Computed values

formula  symmetry  system  functional  binding energy of one added B atom [eV]  volume that one added B atom takes up [Å³]  change of the cell's net moment with one B atom added [μB]
Ti2CN  R-3m  interstitial B  r²SCAN  -2.74  8.1  0.00